formula, space group, functional, result
nickel, -, LDA, volume of the conventional unit cell 40.19 Å³; number of atoms in the cell 4
Ba3SbP, P2_1/c, r2SCAN+rVV10, volume of the conventional unit cell (20 atoms) 790.4 Å³
strontium calcium gold phosphide (SrCaAu2P2), P-3m1, r2SCAN, volume of the conventional unit cell 131.8 Å³; number of atoms in the cell 6
potassium rubidium cadmium chloride (KRb3Cd4Cl12), Im-3m, PBE, volume of the conventional unit cell 1166 Å³; number of formula units Z 2; volume per atom 29.14 Å³
MnK2I5Cl, I4mm, PET-OMat-S (machine-learned potential), volume of the conventional unit cell 698.7 Å³; number of formula units Z 2; volume per atom 38.82 Å³
ScZr4Zn5 intermetallic, P4/mmm, r2SCAN, volume of the conventional unit cell (Z = 1) 183.5 Å³; volume per atom 18.35 Å³
calcium lead tin fluoride (Ca2PbSnF8), P4mm, SevenNet-0+D3(BJ) (machine-learned potential), volume of the conventional unit cell (12 atoms) 184.2 Å³
Fe2LaAsN, Cmcm, PBEsol, volume of the conventional unit cell 279.6 Å³; number of atoms in the cell 20
lithium hafnium oxide (Li8HfO6), R-3, HSE06, "volume of the conventional unit cell (hexagonal axes, Z = 3) 393.3 Å³"
YZn4Ag intermetallic, F-43m, PET-OMat-S (machine-learned potential), volume of the conventional unit cell (24 atoms) 425.4 Å³; volume per atom 17.73 Å³
zinc blende silver bromide, -, GFN1-xTB (tight binding), volume of the conventional unit cell 253.0 Å³; number of atoms in the cell 8; volume per atom 31.63 Å³
scandium indium nitride (Sc4InN5), R-3m, LDA, volume of the conventional unit cell (hexagonal axes) 335.7 Å³; number of atoms in the cell 30
BaMg11 intermetallic, I4_1/amd, r2SCAN, volume of the conventional unit cell 1248 Å³; number of formula units Z 4
aluminum telluride, R-3, PBEsol, volume of the conventional unit cell (hexagonal axes) 797.2 Å³; number of formula units Z 6; volume per atom 26.57 Å³
barium magnesium beryllium fluoride (BaMgBeF6), F-43m, r2SCAN, volume of the conventional unit cell 446.0 Å³; number of formula units Z 4
Cu3Pt, Fm-3m, EAM (force field), volume of the conventional unit cell 192.4 Å³; number of atoms in the cell 16